DFT results

Q: What does PBE give for CsCl-type VRu?
A: The cell volume (2 atoms) is 27.23 Å³.

Task: estimate the r2SCAN+rVV10 result for LaCr4N4 (#87).
Answer: cell volume (Z = 2) 199.8 Å³

Task: estimate the r2SCAN result for Ni4PdAlP (#123).
Answer: cell volume 83.23 Å³ and number of formula units Z 1

Task: estimate the r2SCAN result for Y2NiIn2Sn4 (#65).
Answer: cell volume 434.2 Å³ and number of atoms in the cell 18

Task: estimate the r2SCAN+rVV10 result for lead(IV) sulfide (#166).
Answer: cell volume (hexagonal axes, Z = 3) 223.7 Å³ and volume per atom 24.85 Å³

Q: What does r2SCAN+U give for CoNbO4 (#13)?
A: The cell volume (Z = 2) is 120.2 Å³.

Q: What does PBEsol give for BaClI (#216)?
A: The cell volume is 474.2 Å³ and the number of formula units Z is 4.

Task: estimate the rev-vdW-DF2 result for cesium silver antimony chloride double perovskite (#225).
Answer: cell volume 1214 Å³, number of formula units Z 4 and volume per atom 30.35 Å³

Task: estimate the r2SCAN result for ZnNiF6 (#148).
Answer: cell volume (hexagonal axes) 265.7 Å³ and number of formula units Z 3

Task: estimate the PBEsol result for CaO (Pm-3m).
Answer: cell volume (2 atoms) 24.24 Å³

Q: What does PET-OMat-S (machine-learned potential) give for MgZn4Te2Se3 (#1)?
A: The cell volume is 266.4 Å³ and the number of formula units Z is 1.

Task: estimate the SCAN result for cubic SbNa3.
Answer: cell volume 413.0 Å³ and number of formula units Z 4

Q: What does PBEsol give for HfWSi2C4 (#156)?
A: The cell volume (Z = 1) is 97.10 Å³.

Task: estimate the PBEsol result for BaTi2HfO6 (P4/mmm).
Answer: cell volume (10 atoms) 116.6 Å³

Task: estimate the HSE06+D3 result for (SeOF3)(PF6) (#62).
Answer: cell volume 638.9 Å³, number of atoms in the cell 48 and volume per atom 13.31 Å³

Task: estimate the r2SCAN result for Zn2SnSiAs4 (#82).
Answer: cell volume 373.1 Å³ and number of formula units Z 2

Task: estimate the PET-OMAD-S (machine-learned potential) result for In2Au4BiSb (Amm2).
Answer: cell volume 693.2 Å³ and number of formula units Z 4

Task: estimate the HSE06 result for kyawthuite (SbBiO4) (C2/c).
Answer: cell volume 322.4 Å³ and number of formula units Z 4

Task: estimate the PBEsol result for Ni7GaP2 (#139).
Answer: cell volume (20 atoms) 226.2 Å³

Task: estimate the PET-OMat-S (machine-learned potential) result for Hg6SSe2Te3 (P3m1).
Answer: cell volume (Z = 1) 398.8 Å³

Q: What does r2SCAN give for LaPtSb (P63mc)?
A: The cell volume (Z = 2) is 153.0 Å³.

Task: estimate the r2SCAN result for CdHg3STe3 (#38).
Answer: cell volume 529.1 Å³ and number of formula units Z 2

Q: What does r2SCAN+rVV10 give for antimony phosphate (#11)?
A: The cell volume (Z = 2) is 161.4 Å³.

Task: estimate the PBE result for MgInH3 (#221).
Answer: cell volume (5 atoms) 63.23 Å³